DFT results

Crystal & Symmetry & Case & Method & Remark & Result & lab value \\
\hline
CaSc₂S₄(100) surface & No. 62 & Ca-terminated, with S beneath & r2SCAN & - & isotropic surface stress f (tensile positive) -0.4 N/m & - \\
Ti₄PdAg₃ & No. 123 & - & PBEsol & - & formation energy from the elements -0.11 eV atom⁻¹ & - \\
KBaTi₂O₆ & No. 25 & - & r2SCAN & - & density of states within about 0.2 eV of the Fermi energy 0.499 states/eV per atom & - \\
Ba4Bi2O & I4mm & Bi on O's site, in the growth that favours it most & r²SCAN+rVV10 with HSE06 band edges & further charges may be stable & formation energy (charge 0, Fermi level at VBM) 2.79 eV; formation energy (charge -1, Fermi level at VBM) 4.33 eV & - \\
Zr3CoAl3Sn2 & P-62m & - & r2SCAN & - & avg. Bader vol. (Zr) 16.2 Å3; avg. Bader vol. (Co) 24.3 Å3; avg. Bader vol. (Al) 11.6 Å3; avg. Bader vol. (Sn) 31.3 Å3 & - \\
CuMnAs & No. 129 & - & r2SCAN & not the ground state; doubtful: it relaxed to a cell whose proportions differ from the given one's by over 8% & lowest q = 0 optical phonon frequency ν_opt (minus sign if imaginary) 75.25 cm-1 & - \\
Cs₂Mn₃Te₄ & No. 72 & - & r²SCAN+rVV10 & - & total magnetic moment per atom 0.00 μ_B/atom & - \\
La4PtSn3 & Pmm2 & - & r2SCAN & - & volume magnetization μ_0M 0.017 T; DOS spin polarization at E_F 3 % & - \\
Ge₅Si₁₁ & No. 1 & germanium-site antimony, 1a site (0.49, 0.43, 0.69), most favorable growth conditions for the defect & r²SCAN with HSE06 band edges & further charges may be stable & formation energy (charge +1, Fermi level at VBM) 0.16 eV; formation energy (charge 0, Fermi level at VBM) 1.21 eV & - \\
Tl₃SbS₃ & No. 160 & - & r²SCAN+rVV10 & - & 3p-projected electron count per S site in the occupied bands 4.6; centre of gravity of the occupied S 3p states with respect to the top of the valence band -2.04 eV & - \\
Cu₂SnS₃ & No. 44 & (001)-plane biaxial strain: -2% & HISS & - & strain energy per atom 4.532 meV/atom; mean in-plane stress σ_∥ (positive = tensile) -1.820 GPa & - \\
CaGa₂VO₆ & No. 15 & - & r²SCAN+U & - & m_e* along c 4.6 mₑ & - \\
TaC₂H₆TeCl₅ & No. 36 & - & r²SCAN+rVV10 shifted to the HSE06 gap & - & RI (long-wavelength limit) 1.98; ion-clamped dielectric constant 3.92; refractive index at a wavelength of 589 nm 2.09; birefringence Δn at long wavelengths 0.043; optical birefringence at 589 nm 0.063; energy at which direct absorption first reaches 1 per micrometre 2.81 eV & - \\
Mg₀.₆₃₁Ca₀.₃₆₉O & No. 225 & random substitutional alloy & HSE06 & - & calculated energy band gap 5.89 eV & - \\
ordered zinc-blende SiGe & No. 216 & Cuᵢ diffusion, net charge 0, unpaired electrons: 1 & HSE06 & At the lowest form or the saddle a carrier is only weakly bound, and spreads over much of the supercell; The lowest form's or the saddle's largest moves, in the smaller cell and then in HSE06, add up to over 0.8 Å, so HSE06's value is less sure & barrier to long-range migration in three dimensions 0.39 eV & - \\
InGa7As8 & F-43m & - & r2SCAN & - & √⟨u²⟩ per Cartesian component for In at 0 K 0.040 Å; √⟨u²⟩ per Cartesian component for Ga at 0 K 0.043 Å; √⟨u²⟩ per Cartesian component for As at 0 K 0.040 Å & - \\
Heusler Ni₂TiGa(100) surface & - & terminated by 2 Ni, with TiGa beneath & r2SCAN & - & electron work function 4.61 eV & - \\
Cr3Si & Pm-3n & (110) surface, ending in Cr over Si & r2SCAN & - & electron work function 3.88 eV & Cr3Si (phase not stated): work function 3.23 eV (1400 K, thermionic emission) \\
SrAgAsO₄ & No. 63 & - & r²SCAN shifted to the HSE06 gap & - & RI (long-wavelength limit) 1.80; ion-clamped dielectric constant 3.24; refractive index at a wavelength of 589 nm 1.83; birefringence Δn at long wavelengths 0.051; optical birefringence at 589 nm 0.058; Abbe value 38 & - \\
AgC2O2 & P21/c & electrons & r²SCAN+SOC & - & absolute Seebeck coefficient S(T = 600 K) at doping level N = 1e+18 cm⁻³ -517 μV/K; absolute Seebeck coefficient S(T = 600 K) at doping level N = 1e+19 cm⁻³ -320 μV/K; absolute Seebeck coefficient S(T = 600 K) at doping level N = 1e+20 cm⁻³ -142 μV/K & - \\
C12H9Cl3INO & P-1 & - & r²SCAN+rVV10 & - & calculated direct gap E_g^dir 3.41 eV; bandgap calculated with spin–orbit coupling (SOC) 3.34 eV & - \\
orthorhombic BaSi₂O₅ & - & - & r2SCAN & - & κ_lat along the a axis at room temperature from the phonon Boltzmann equation in r2SCAN 1.54 W m-1 K-1; phonon thermal conductivity along b at room temperature from r²SCAN Boltzmann transport calculations 2.81 W m-1 K-1; c-axis lattice thermal conductivity at room temperature from the Boltzmann transport equation with r2SCAN 2.95 W m-1 K-1; Λ at κ_cum/κ_L = 0.5 (r2SCAN phonon BTE, 300 K) 3.9 nm; Tr(κ_L)/3 of the isotopically pure material at room temperature (BTE, r2SCAN functional) 2.44 W m-1 K-1; 4ph scattering rate Γ_4ph normalised by the total rate for heat-carrying modes at room temperature (BTE with r2SCAN force constants) 13.5 % & - \\
BiCr₂TaO₈ & No. 65 & - & r²SCAN+U & - & average electron effective mass 0.63 mₑ & - \\
langasite Ba₃Fe₃TaSi₂O₁₄ & - & - & r²SCAN+U and HSE06 & - & vibrational frequency with the highest IR intensity 542 cm-1; maximum IR mode intensity 4430 km/mol; total infrared absorption intensity 20638 km/mol; highest polar longitudinal optical phonon frequency 1014 cm-1 & - \\